Task: estimate the PET-OMAD-S (machine-learned potential) result for the lanthanum iridium gold silicide La2IrAuSi2 (Imm2).
Answer: unit cell volume (Z = 2) 264.2 Å³

Q: What does PBEsol give for the hafnium zirconium zinc phosphide HfZr2ZnP (Cmc21)?
A: The conventional cell volume is 380.0 Å³ and the number of atoms in the cell is 20.

Q: What does r2SCAN give for ScAuAl intermetallic (P-62c)?
A: The cell volume (Z = 6) is 331.9 Å³.

Task: estimate the HSE06 result for the zirconium sulfide Zr3S2 (Fmmm).
Answer: conventional cell volume (20 atoms) 383.3 Å³

Q: What does HISS give for the zirconium aluminum gallium phosphide Zr6AlGaP (P-6)?
A: The unit cell volume is 180.6 Å³ and the number of atoms in the cell is 9.

Q: What does r2SCAN give for Pd (Fm-3m)?
A: The cell volume (4 atoms) is 59.94 Å³.

Task: estimate the r2SCAN+U+rVV10 result for Cu4 O24 Ru1 U1 V6 (P21/c).
Answer: conventional cell volume (Z = 2) 781.2 Å³ and volume per atom 10.85 Å³

Task: estimate the PBE+D3(BJ) result for Hf1 Pt1 S2 Se2 (P2/m).
Answer: cell volume V (Z = 1) 124.4 Å³

Task: estimate the WC result for HfNbMo2 intermetallic (P4/mmm).
Answer: conventional cell volume 68.27 Å³ and number of atoms in the cell 4

Task: estimate the r2SCAN result for Hf15 O32 Si1 (P1).
Answer: cell volume V (Z = 1) 548.6 Å³

Q: What does BEEF-vdW give for FeCoIn intermetallic (I4mm)?
A: The conventional cell volume (Z = 2) is 88.70 Å³.

Q: What does LDA give for Cd4 Se1 Te3 (P-43m)?
A: The conventional cell volume (8 atoms) is 248.8 Å³ and the volume per atom is 31.10 Å³.